First-principles data

tristrontium aluminate (Sr$_{3}$Al$_{2}$O$_{6}$) (R$\bar{3}$c) | HSE06 | unit cell volume (hexagonal axes): 3035 Å³ | number of formula units Z: 18
InGa$_{2}$P$_{2}$As (Imm2) | PBEsol | unit cell volume (12 atoms): 270.9 Å³ | volume per atom: 22.57 Å³
TiSnSe$_{4}$ (P2/m) | optB88-vdW | unit cell volume: 152.0 Å³ | number of formula units Z: 1
Hf$_{2}$TiRh (P4/mmm) | r²SCAN | unit cell volume (Z = 1): 73.16 Å³ | volume per atom: 18.29 Å³
Ru$_{3}$Al$_{2}$Ge (Cmmm) | r²SCAN | unit cell volume: 159.4 Å³ | number of formula units Z: 2
B2 rhodium aluminide (Pm$\bar{3}$m) | PBEsol | unit cell volume (Z = 1): 26.25 Å³ | volume per atom: 13.13 Å³
Ag$_{2}$AuIn (P4/mmm) | HSE06 | unit cell volume (Z = 1): 74.18 Å³
SrLaFe$_{2}$O$_{5}$ (Pmc2$_{1}$) | PBE+U | unit cell volume (18 atoms): 252.2 Å³ | volume per atom: 14.01 Å³
AgCd$_{2}$AlS$_{4}$ (Pmn2$_{1}$) | PBEsol | unit cell volume (Z = 2): 363.3 Å³
rhombohedral dibismuth triselenide (R$\bar{3}$m) | optB86b-vdW | unit cell volume (hexagonal axes, 15 atoms): 434.2 Å³
CaMgGe (F$\bar{4}$3m) | LDA | unit cell volume (12 atoms): 289.3 Å³
CuAl5 (P-3m1) | LDA | unit cell volume (12 atoms): 177.7 Å³